Simulation summary

Crystal & System & Method & Remark & Result \\
\hline
amorphous Al2SiO5 & Hf on Al's site, mean over sites & HSE06 & this method failed its lab check; a learned potential made the glass; HSE06 spreads holes too much in silica & effective correlation energy U_eff at q = 0 -0.01 eV \\
a-Ti–O (33.3 at.% Ti and 66.7 at.% O) & N on the O site, mean over sites & HSE06 & this method failed its lab check; a learned potential made the glass & effective correlation energy U_eff at q = 0 -0.95 eV \\
amorphous HfSiO4 & interstitial O, mean over sites & HSE06 & this method failed its lab check; a learned potential made the glass & effective correlation energy U_eff at q = 0 1.15 eV; effective correlation energy U_eff at q = -1 -0.21 eV \\
amorphous CaMgSi2O6 & Cr on Mg's site, mean over sites & HSE06 & this method failed its lab check; a learned potential made the glass; HSE06 spreads holes too much in silica; only 3 of 6 sites gave a value & effective correlation energy U_eff at q = +2 1.38 eV \\
amorphous Si2N2O & Te on Si's site, mean over sites & HSE06 & this method failed its lab check in oxides; a learned potential made the glass; only 3 of 6 sites gave a value & effective correlation energy U_eff at q = +1 0.19 eV; effective correlation energy U_eff at q = 0 3.12 eV \\
a-Al–O (40 at.% Al and 60 at.% O) & B at an interstitial site, mean over sites & HSE06 & this method failed its lab check; a learned potential made the glass & effective correlation energy U_eff at q = +2 -1.58 eV \\
a-Zr–O (33.3 at.% Zr and 66.7 at.% O) & Co at an interstitial site, mean over sites & HSE06 & this method failed its lab check; a learned potential made the glass & effective correlation energy U_eff at q = +3 0.86 eV; effective correlation energy U_eff at q = +2 2.08 eV; effective correlation energy U_eff at q = +1 0.76 eV \\
a-Zn–Sn–O (20 at.% Zn, 20 at.% Sn and 60 at.% O) & vacancy on the O site, mean over sites & HSE06 & this method failed its lab check; a learned potential made the glass & effective correlation energy U_eff at q = +1 -0.53 eV \\
a-Nb–O (28.6 at.% Nb and 71.4 at.% O) & C on the O site, mean over sites & HSE06 & this method failed its lab check; a learned potential made the glass & effective correlation energy U_eff at q = +1 -0.56 eV \\